Calculated properties

[r²SCAN] In5Ni (No. 140): conventional cell volume = 533.7 Å³, number of formula units Z = 4, volume per atom = 22.24 Å³
[EAM (force field)] Al3Au5PdZr3 (No. 44): unit-cell volume = 459.5 Å³, number of atoms in the cell = 24